DFT results

compound	space group	theory	L*	color coordinate a*	colour coordinate b*	C*
PdSn4S3	Pm	r2SCAN+rVV10	75	-3	3	4
Mg2Au3	I4/mmm	r²SCAN	91	-1	6	7
Mg4PdAu5	P4/mmm	r²SCAN	90	1	2	2
HfRh4Zn2Sn	P4/mmm	r²SCAN	78	-1	2	2
Cu2GeTeSe2	Imm2	r²SCAN	63	-2	-2	2
La4BiTeSe2	P2/m	r2SCAN+rVV10	58	-5	-4	7
ScRuGe	P-62m	r²SCAN	75	5	-1	5
Y6N5	C2/m	r²SCAN	52	1	-6	6
TaFeCo	Imma	r²SCAN	81	0.00	1	1
Ba3Sn2Ge2	Immm	r²SCAN	69	-4	-8	9
Rh2Al9	P21/c	r²SCAN	81	1	-4	4
WNiIr2	Pmmm	r²SCAN	83	0.00	1	1
NbV2Ir3	P4/mmm	r²SCAN	82	-1	-1	1
La2Zn5Si3	P-4m2	r²SCAN	84	1	1	1
SrMg6Cu6	Immm	r²SCAN	91	-1	14	14
ordered V2W0.5Mo0.5	F-43m	r²SCAN	84	-2	3	4
Ti2AlB2	Cmmm	r²SCAN	73	3	-3	4
YAg3Ga3	P21/m	r²SCAN	84	-1	0.00	1
CaMgPtGa	Cmc21	r²SCAN	78	10	9	13
ScNi2Rh	P4/mmm	r²SCAN	79	0.00	-4	4
In2SnSbTe4	P2/m	r2SCAN+rVV10	86	2	1	2
TiTaCAs	P-3m1	r²SCAN	75	2	2	3
NbNi4Al	C2/m	r²SCAN	75	2	-6	6
Ca3YZr2As6	C2/m	r²SCAN	70	-3	17	17
Nb2IrPd	P4/mmm	r²SCAN	84	-3	5	6
LaTaNbRu2	I-4m2	r²SCAN	77	0.00	1	1
La2Pt2Au	P4/mbm	r²SCAN	72	6	-1	6
Ba2MgGa2	C2/m	r²SCAN	76	-2	-1	2
Sr2Ca2Pt3	R-3m	r²SCAN	77	-3	-3	4
Ba2Ag3ZnAl4	P-4m2	r²SCAN	85	-4	14	15
Ba2MgIn4Sn3	P-4m2	r²SCAN	81	2	-2	2
Y2Au3ZnAl4	P-4m2	r²SCAN	73	2	-3	3